Crystal & Space group & Case & Theory & Remark & Result \\
\hline
Al1 Cd1 Sb1 Te1 & R3m, rhombohedral & Li-for-Cd substitution & DFT-HSE06 & - & (0/-1) defect level above the top of the valence band 0.05 eV; (0/-1) defect level below the bottom of the conduction band 1.73 eV \\
glassy SiO2–B2O3–Li2O (66.7 mol% SiO2, 30 mol% B2O3, 3.3 mol% Li2O) & - & - & r2SCAN+rVV10 & a learned potential made the glass; the cells have voids & dens. 2.12 g/cm^3 \\
melt-quenched amorphous Co67B28C5 & - & - & DFT-r2SCAN & a learned potential made the glass; this method failed its lab check & phonon contribution to the thermal conductivity at 300 K 0.90 W/mK \\
C3 Si2 Sn1 & Imm2, orthorhombic & - & DFT-r2SCAN & - & average distance from Sn to its 4 nearest neighbors 2.160 Å \\